hybrid DFT (HSE06) gives amorphous SiO<sub>2</sub>–TiO<sub>2</sub>–Y<sub>2</sub>O<sub>3</sub> (90.3 mol% SiO<sub>2</sub>, 7.2 mol% TiO<sub>2</sub>, 2.6 mol% Y<sub>2</sub>O<sub>3</sub>) (remark: a learned potential made the glass) a calculated band gap including tail states of 4.977 eV.

hybrid DFT (HSE06) gives non-crystalline Si0.56La0.27Al0.17O1.78 (remark: a learned potential made the glass) a calculated band gap including tail states of 5.486 eV.

hybrid DFT (HSE06) predicts that non-crystalline silicon tantalum oxynitride (Ta/(Si+Ta) = 0.16, N/(N+O) = 0.4) (remark: a learned potential made the glass) has a calculated band gap including tail states of 3.184 eV.

DFT (r2SCAN) predicts that non-crystalline Mg0.44Si0.38Al0.18O1.47 (remark: a learned potential made the glass) has a calculated band gap including tail states of 4.188 eV.

hybrid DFT (HSE06) gives non-crystalline Si0.57Mg0.32Sc0.11O1.63 (remark: a learned potential made the glass) a calculated band gap including tail states of 5.673 eV.

hybrid DFT (HSE06) gives non-crystalline Si0.84Y0.16O1.92 (remark: a learned potential made the glass) a calculated band gap including tail states of 6.038 eV.

hybrid DFT (HSE06) gives non-crystalline Si0.52La0.48O1.76 (remark: a learned potential made the glass) a calculated band gap including tail states of 5.660 eV.

hybrid DFT (HSE06) gives non-crystalline silicon lanthanum oxynitride (La/(Si+La) = 0.13, N/(N+O) = 0.27) (remark: a learned potential made the glass) a calculated band gap including tail states of 4.871 eV.

hybrid DFT (HSE06) predicts that amorphous Si74Al18La8 oxide (remark: a learned potential made the glass) has a calculated band gap including tail states of 5.755 eV.

hybrid DFT (HSE06) gives amorphous Si56Ta32Al12 oxynitride with 40% N (remark: a learned potential made the glass) a calculated band gap including tail states of 3.370 eV.

hybrid DFT (HSE06) predicts that non-crystalline Y0.39Si0.37Sr0.24O1.57 (remark: a learned potential made the glass) has a calculated band gap including tail states of 5.284 eV.

DFT (r2SCAN) gives non-crystalline Si0.65Al0.27Y0.08O1.82 (remark: a learned potential made the glass) a calculated band gap including tail states of 4.768 eV.